Crystal  Symmetry  System  Functional  Result
CaLaRu4Ge4  P4/mmm  on the lattice of CaLaCo4Ge4  PBEsol+DMFT  largest lasting moment of a d shell in the paramagnet 0.128 μB; largest instantaneous moment of a d shell 1.459 μB; mass enhancement of the quasiparticles 1.147
LaBiOS2  P4/nmm  -  HSE06 + spin-orbit coupling  undoped conductivity over relaxation time (600 K) 0.027 ×10¹⁸ per Ω m s; undoped conductivity over relaxation time (900 K) 0.36 ×10¹⁸ per Ω m s
CrCo₂  Immm  -  r²SCAN  net moment 0.7 μB per atom
ScPtAl  Pnma  -  r²SCAN  mean Bader basin volume (Sc) 11.0 Å³; mean Bader basin volume (Pt) 33.6 Å³; mean Bader basin volume (Al) 7.8 Å³